{"formula": "Sr2La4P3O2", "sg": "I4/mmm, No. 139", "xc": "r2SCAN+rVV10", "reflectivity at 450 nm [%]": 31, "reflectivity at 550 nm [%]": 23, "reflectivity at 633 nm [%]": 23, "reflectivity at 650 nm [%]": 23}
{"formula": "HfMnRu2", "sg": "P4/mmm, No. 123", "xc": "DFT-r2SCAN", "reflectivity at 450 nm [%]": 51, "reflectivity at 550 nm [%]": 49, "reflectivity at 633 nm [%]": 50, "reflectivity at 650 nm [%]": 50}
{"formula": "TiTaPd", "sg": "P4/nmm, No. 129", "xc": "DFT-r2SCAN", "reflectivity at 450 nm [%]": 56, "reflectivity at 550 nm [%]": 62, "reflectivity at 633 nm [%]": 59, "reflectivity at 650 nm [%]": 58}
{"formula": "Mg2In8Ga", "sg": "P4/mmm, No. 123", "xc": "DFT-r2SCAN", "reflectivity at 450 nm [%]": 88, "reflectivity at 550 nm [%]": 88, "reflectivity at 633 nm [%]": 87, "reflectivity at 650 nm [%]": 87}
{"formula": "Hf3NbB4", "sg": "Amm2", "xc": "DFT-r2SCAN", "reflectivity at 450 nm [%]": 40, "reflectivity at 550 nm [%]": 47, "reflectivity at 633 nm [%]": 50, "reflectivity at 650 nm [%]": 50}
{"formula": "Ca3PdAl3Ge2", "sg": "P-62m, No. 189", "xc": "DFT-r2SCAN", "reflectivity at 450 nm [%]": 49, "reflectivity at 550 nm [%]": 58, "reflectivity at 633 nm [%]": 46, "reflectivity at 650 nm [%]": 44}
{"formula": "SrRhGa2", "sg": "R-3m", "xc": "DFT-r2SCAN", "reflectivity at 450 nm [%]": 50, "reflectivity at 550 nm [%]": 50, "reflectivity at 633 nm [%]": 57, "reflectivity at 650 nm [%]": 57}
{"formula": "Pd8GaSn2", "sg": "Immm", "xc": "DFT-r2SCAN", "reflectivity at 450 nm [%]": 50, "reflectivity at 550 nm [%]": 57, "reflectivity at 633 nm [%]": 61, "reflectivity at 650 nm [%]": 62}
{"formula": "Ba3Au4Al2", "sg": "C2/m, No. 12", "xc": "DFT-r2SCAN", "reflectivity at 450 nm [%]": 44, "reflectivity at 550 nm [%]": 50, "reflectivity at 633 nm [%]": 54, "reflectivity at 650 nm [%]": 56}
{"formula": "TaV3Mn4", "sg": "Pmmm, No. 47", "xc": "DFT-r2SCAN", "reflectivity at 450 nm [%]": 50, "reflectivity at 550 nm [%]": 48, "reflectivity at 633 nm [%]": 49, "reflectivity at 650 nm [%]": 49}
{"formula": "CaCu3P2", "sg": "C2/m, No. 12", "xc": "DFT-r2SCAN", "reflectivity at 450 nm [%]": 42, "reflectivity at 550 nm [%]": 43, "reflectivity at 633 nm [%]": 41, "reflectivity at 650 nm [%]": 41}
{"formula": "calcium ferrate(IV)", "sg": "Imma, No. 74", "xc": "r2SCAN+U", "reflectivity at 450 nm [%]": 31, "reflectivity at 550 nm [%]": 27, "reflectivity at 633 nm [%]": 22, "reflectivity at 650 nm [%]": 22}